[r2SCAN] Co15Ni2Sn [#63]: density = 8.79 g/cm^3, E_coh = 4.62 eV per atom, density of states at the Fermi level = 0.64 per eV per atom
[r2SCAN] Nb2Ru3Ge2 (10-11) surface [#160], top layer half a layer of Ge, then Ru, Nb, Ru, Ge and Ru, from the bulk band edges: E_vac − E_CBM = 4.14 eV
[r²SCAN+rVV10] TaNSe [R-3m]: E_above_hull = 0.0 meV per atom, E_coh = 6.44 eV per atom, density = 9.18 g/cm^3, formation energy per atom including spin-orbit coupling = -1.159 eV per atom
[HSE06] Ti2PtAuIn2 [#187]: compression modulus = 132 GPa